Calculated properties

Crystal & Space group & Functional & Result \\
\hline
Co$_{6}$NiPt$_{12}$ & R$\bar{3}$ & DFT-r2SCAN & energy above hull 49 meV/atom; cohesive energy 5.43 eV/atom; states at Fermi level 0.95 per eV per atom; unenhanced Sommerfeld coefficient 42.4 mJ/(mol K²); density 17.28 g/cm³; formation energy with spin-orbit coupling -0.091 eV/atom \\
As$_{2}$BaO$_{8}$Pt & C2/m & DFT-r2SCAN & vibrational entropy (50 K) 26 J/(mol K); vibrational entropy (100 K) 76 J/(mol K); vibrational entropy (200 K) 170 J/(mol K); vibrational entropy (298 K) 250 J/(mol K); vibrational entropy (600 K) 422 J/(mol K); vibrational entropy (1000 K) 565 J/(mol K) \\
La$_{3}$Mg$_{2}$Pt$_{3}$ & P6$_{3}$/mcm & DFT-r2SCAN & energy above hull 61 meV/atom; cohesive energy 5.01 eV/atom; states at Fermi level 0.69 per eV per atom; unenhanced Sommerfeld coefficient 13.04 mJ/(mol K²); density 9.06 g/cm³; formation energy with spin-orbit coupling -0.950 eV/atom \\
Nb$_{2}$Rh$_{9}$V & P4/mmm & DFT-r2SCAN & energy above hull 12 meV/atom; cohesive energy 6.06 eV/atom; states at Fermi level 0.49 per eV per atom; unenhanced Sommerfeld coefficient 13.8 mJ/(mol K²); density 11.4 g/cm³ \\